SrCaMgSe$_{3}$ (space group #15) | PET-OMat-S (machine-learned potential) (remark: doubtful: the cell and its end members may not have kept one structure) | mixing energy relative to Ca$_{2}$MgSe$_{3}$ and Sr$_{2}$MgSe$_{3}$ in the Immm structure: 6.906 meV/atom